DFT results

When TiGeSi in F222 is calculated with GGA-PBE, the volume of the conventional unit cell is 363.5 Å³ and the number of formula units Z is 8.
When HfGa2Al in I4/mmm is calculated with r²SCAN, the volume of the conventional unit cell (Z = 2) is 133.7 Å³.
When YbH4N2 in I41/amd is calculated with GGA-PBEsol, the volume of the conventional unit cell (28 atoms) is 254.9 Å³ and the volume per atom is 9.102 Å³.
We ran r²SCAN on Lu3InS in Pm-3m and found that its volume of the conventional unit cell (5 atoms) is 124.0 Å³.
When RaCl2·H2O in Pnma is calculated with r²SCAN, the volume of the conventional unit cell (24 atoms) is 484.8 Å³ and the volume per atom is 20.20 Å³.
We ran PET-MAD-S 1.6 (machine-learned potential) on alpha-titanium aluminium carbide 312 and found that its volume of the conventional unit cell (12 atoms) is 153.1 Å³.
When TiGe3 in Cmcm is calculated with r2SCAN+SOC, the volume of the conventional unit cell is 268.2 Å³, the number of atoms in the cell is 16 and the volume per atom is 16.76 Å³.
We ran r2SCAN+D3(BJ) on Ga3TeSe2 in C2/m and found that its volume of the conventional unit cell (24 atoms) is 642.8 Å³.